Sr2YPd9 (space group R-3m)
functional: r2SCAN
450 nm reflectance: 51 %
550 nm reflectance: 56 %
633 nm reflectance: 59 %
650 nm reflectance: 60 %

rhombohedral Au1 Ni2 Si4 (space group No. 166)
functional: r2SCAN
450 nm reflectance: 50 %
550 nm reflectance: 49 %
633 nm reflectance: 48 %
650 nm reflectance: 48 %

orthorhombic Cu3 Ga1 Hf2 (space group No. 69)
functional: r2SCAN
450 nm reflectance: 43 %
550 nm reflectance: 53 %
633 nm reflectance: 56 %
650 nm reflectance: 57 %

CrBe12 (space group I4/mmm)
functional: r2SCAN
450 nm reflectance: 49 %
550 nm reflectance: 46 %
633 nm reflectance: 49 %
650 nm reflectance: 50 %

monoclinic C3 Mo2 Ti2 (space group No. 12)
functional: r2SCAN
450 nm reflectance: 49 %
550 nm reflectance: 53 %
633 nm reflectance: 53 %
650 nm reflectance: 53 %

hexagonal Ca1 Zn6 Zr2 (space group No. 191)
functional: r2SCAN
450 nm reflectance: 45 %
550 nm reflectance: 50 %
633 nm reflectance: 56 %
650 nm reflectance: 57 %

orthorhombic Cu6 Ga1 Si1 (space group No. 25)
functional: r2SCAN
450 nm reflectance: 47 %
550 nm reflectance: 40 %
633 nm reflectance: 74 %
650 nm reflectance: 78 %

MgHf (space group R-3m)
functional: r2SCAN
450 nm reflectance: 61 %
550 nm reflectance: 64 %
633 nm reflectance: 57 %
650 nm reflectance: 57 %

Ba5SrZn6 (space group Cmmm)
functional: r2SCAN
450 nm reflectance: 67 %
550 nm reflectance: 60 %
633 nm reflectance: 54 %
650 nm reflectance: 53 %

tetragonal Al4 Eu1 Pd1 Si2 (space group No. 123)
functional: r2SCAN
450 nm reflectance: 53 %
550 nm reflectance: 51 %
633 nm reflectance: 51 %
650 nm reflectance: 51 %

orthorhombic Al1 Rh2 Sc8 (space group No. 44)
functional: r2SCAN
450 nm reflectance: 44 %
550 nm reflectance: 51 %
633 nm reflectance: 52 %
650 nm reflectance: 53 %

cubic Ga1 Mg1 Ni1 Rh1 (space group No. 216)
functional: r2SCAN
450 nm reflectance: 48 %
550 nm reflectance: 53 %
633 nm reflectance: 53 %
650 nm reflectance: 53 %

orthorhombic Ag2 La1 Sr1 (space group No. 38)
functional: r2SCAN
450 nm reflectance: 46 %
550 nm reflectance: 49 %
633 nm reflectance: 51 %
650 nm reflectance: 54 %

rhombohedral Ag6 Sr2 Zn3 (space group No. 167)
functional: r2SCAN
450 nm reflectance: 71 %
550 nm reflectance: 72 %
633 nm reflectance: 73 %
650 nm reflectance: 74 %

tetragonal Au1 Pd1 Ti2 (space group No. 123)
functional: r2SCAN
450 nm reflectance: 48 %
550 nm reflectance: 48 %
633 nm reflectance: 53 %
650 nm reflectance: 55 %

monoclinic Cu3 S1 Se3 Sn1 (space group No. 8)
functional: r2SCAN
450 nm reflectance: 22 %
550 nm reflectance: 22 %
633 nm reflectance: 23 %
650 nm reflectance: 23 %